First-principles data

Na2Ag2SeTe (space group P4mm)
functional: PBE+D3
unit cell volume (6 atoms): 140.4 Å³
volume per atom: 23.40 Å³

monoclinic UB (space group C2/m, #12)
functional: DFT (PBE)
unit cell volume (Z = 12): 321.8 Å³
volume per atom: 13.41 Å³

monoclinic Ag₂Te
functional: PET-OMat-S (machine-learned potential)
unit cell volume (Z = 4): 282.0 Å³

orthorhombic Mn₃Rb₂Cl₁₂ (space group Fmmm, #69)
functional: DFT (PBE)
volume of the conventional unit cell (68 atoms): 1909 Å³

monoclinic YC₂ (space group C2/c, #15)
functional: HSE12s
unit cell volume (12 atoms): 167.6 Å³

hexagonal BiPtLa (space group P6₃mc, #186)
functional: DFT (r2SCAN)
unit cell volume: 159.5 Å³
number of atoms in the cell: 6
volume per atom: 26.59 Å³

cubic Zn₂ScY (space group Fm3̄m, #225)
functional: hybrid DFT (HSE06)
cell volume V: 336.0 Å³
number of formula units Z: 4

cubic ordered Al₀.₂₅In₀.₇₅P (space group P4̄3m, #215)
functional: WC
cell volume: 195.6 Å³
number of atoms in the cell: 8
volume per atom: 24.46 Å³

tetragonal MgCa₂NP (space group P4/mmm, #123)
functional: N12-SX
unit cell volume: 91.56 Å³
number of formula units Z: 1

monoclinic In₃Lu₃Te₅Se (space group Cm, #8)
functional: hybrid DFT (HSE06)
volume of the unit cell (24 atoms): 783.9 Å³
volume per atom: 32.66 Å³

tetragonal AuCo₃Sc₄ (space group P4/mmm, #123)
functional: DFT (r2SCAN)
volume of the unit cell: 133.7 Å³
number of formula units Z: 1

gamma′-Ni3Al (space group Pm-3m)
functional: MACE-MPA-0 (machine-learned potential)
volume of the conventional unit cell (4 atoms): 45.17 Å³